Computed values

Formula	Space group	Method	Result
monoclinic Hg2GaAl	C2/m, monoclinic	HSE03	unit cell volume 167.8 Å³; number of formula units Z 2
tetragonal MgNbGa2	P4/mmm, tetragonal	DFT-HSE06	unit cell volume (Z = 1) 65.81 Å³
Sr3MgV2O9	P-3m1	DFT-r2SCAN	unit cell volume 173.8 Å³; number of formula units Z 1
tetragonal Sr7Fe2O11	I4/mmm, tetragonal	DFT-r2SCAN	unit cell volume (40 atoms) 576.0 Å³; volume per atom 14.40 Å³